| crystal | symmetry | method | bulk modulus [GPa] |
|---|---|---|---|
| AgSeS₂O₈ | C2/m | r²SCAN+rVV10 | 33 |
| CeNiC2 | Amm2 | RPBE, Reuss's bound, as under hydrostatic pressure | 121 |
| NiIr₃Si₂ | P-4m2 | r2SCAN | 249 |
| Ag₆In | C2/m | MACE-MPA-0 (machine-learned potential) | 76 |
| SnGe3Se4 | Pm | r²SCAN+rVV10 | 29 |
| Sr₂AlGe₃ | Pnma | r2SCAN | 48 |
| Sc₂CuAu₃ | P4mm | r2SCAN | 127 |
| TiNiSb | F-43m | r2SCAN | 132 |
| NaLaTiO4 | P4/nmm | r2SCAN | 123 |
| BaSrO₂ | R-3m | r2SCAN | 83 |
| Li₉Sb₂As | Immm | MACE-MPA-0 (machine-learned potential) | 35 |
| Cs₂LiRuI₆ | P-3m1 | r²SCAN+rVV10 | 14 |